crystal & functional & remark & calculated gap without tail states [eV] \\
\hline
amorphous Ge31Ga12Se43.3Te13.7 & r²SCAN+D3 & a learned potential made the glass & 1.467 \\